Simulation summary

Q: What does GGA-PBE give for SnGeSeTe [Pmm2, No. 25]?
A: The unit cell volume is 117.4 Å³ and the number of formula units Z is 1.

Q: What does GGA-PBEsol give for SnKH [Ama2, No. 40]?
A: The unit cell volume is 320.5 Å³ and the number of atoms in the cell is 12.